When triclinic Ca5Co3Si4O16 [P-1] is calculated with r2SCAN+U, the effective density of states for holes at T = 300 K is 1.2e+20 cm^-3, the energy separation to the next valence band of the same spin is 0.12 eV and the splitting between the highest spin-up and highest spin-down valence states is 0.07 eV.